{"formula": "C4H12NBr", "sg": "P4/nmm", "xc": "r2SCAN+rVV10", "magnetic moment per formula unit [μB]": 0.00}
{"formula": "trigonal Ba3Bi2 intermetallic", "sg": "P-3m1", "xc": "r2SCAN meta-GGA", "net magnetic moment [μB/formula unit]": 0.00}
{"formula": "triclinic Li2Ca9PbNi4Si8O32", "sg": "P1", "xc": "r2SCAN meta-GGA", "remark": "the magnetic order is undecided", "magnetic moment [μB per formula unit]": 4.00}
{"formula": "hexagonal hafnium iron arsenide (Hf6FeAs2)", "sg": "P-62m", "xc": "r2SCAN meta-GGA", "net magnetic moment per f.u. [μB]": 0.00}